Within vdW-DF, a sheet of TaCo2Te3 in P21/m (2 layers) is found to have a net spin moment of 0.35 μ_B/atom. Within r2SCAN+rVV10, tetragonal InGa2Te4 in P-42m, tetragonal is found to have an imaginary part of the dielectric constant due to interband transitions at 3 eV of 9.2 and an imaginary part of the dielectric constant due to interband transitions at 5 eV of 12. trigonal NaIrTl2H6 in P-3m1, trigonal was studied in r2SCAN shifted to the HSE06 gap, where its photon energy at which the direct absorption coefficient reaches 1 μm⁻¹ equals 3.17 eV, its theoretical onset–gap separation (E_onset − E_gap) equals 0.39 eV, its photon energy at which the direct absorption coefficient reaches 10 μm⁻¹ equals 3.39 eV, its 589 nm absorption coefficient due to k-conserving transitions equals 0.00 per μm and its ideal solar cell efficiency η (thickness L = 0.5 μm, direct absorption) equals 2.5 %. monoclinic KAuI3 in P2_1/c, monoclinic was studied in r2SCAN+rVV10, where its energy above the ground-state hull equals 0.0 meV atom⁻¹, its atomisation energy per atom equals 2.55 eV per atom, its mass per unit volume equals 5.43 g cm⁻³ and its formation enthalpy with spin-orbit coupling equals -0.712 eV per atom. monoclinic Tl2YBiSe4 in P2/m, monoclinic was studied in r2SCAN+rVV10, where its energy above the ground-state hull equals 3 meV atom⁻¹, its atomisation energy per atom equals 3.85 eV per atom, its mass per unit volume equals 7.30 g cm⁻³ and its formation enthalpy with spin-orbit coupling equals -0.980 eV per atom. Within GGA-PBEsol, tetragonal MgZr3Ti2 in P4/mmm, tetragonal is found to have a theoretical band gap of 0.00 eV. Within r2SCAN shifted to the HSE06 gap, orthorhombic YCuSnSe3 in Cmcm, orthorhombic is found to have a long-wavelength index of refraction of 3.18, a high-frequency dielectric constant of 10.1, a RI at 589 nm of 3.78, a long-wavelength Δn of 0.232, a Δn at 589 nm of 0.389 and a photon energy at which the direct absorption coefficient reaches 1 μm⁻¹ of 2.14 eV. SrCaCdBiAs in Cmc21 was studied in r2SCAN+rVV10, where its magnitude of the Bi quadrupole coupling constant equals 389 MHz, its Bi NQR frequency ν_NQR (highest line) equals 64.5 MHz, its electric field gradient V_zz at As equals 10.8 ×10²¹ V/m², its asymmetry parameter η of the As EFG tensor equals 0.34, its magnitude of the As quadrupole coupling constant equals 81.3 MHz and its As NQR frequency ν_NQR (highest line) equals 41.4 MHz. Within r²SCAN, orthorhombic Ca2Au3Sb in Pmm2, orthorhombic is found to have a C11 of 61.0 GPa, a C12 of 37.8 GPa, a C13 of 38.2 GPa, a C22 of 139 GPa, a C23 of 79.3 GPa and a C33 of 122 GPa. Within HSE, trigonal Al4N3As in P3m1, trigonal (at 3 GPa) is found to have a N(E) within ~0.2 eV of E_F of 0.092 states/eV per atom. orthorhombic La2GaP in Cmcm, orthorhombic was studied in derived from r2SCAN and from the RPA on formation and cohesion (on r2SCAN's orbitals), where its abs(ΔE_f(RPA) − ΔE_f(DFT)) equals 0.11 eV per atom. orthorhombic YBr2F in Immm, orthorhombic was studied in r²SCAN, where its r²SCAN energy gap without spin-orbit interaction equals 4.01 eV.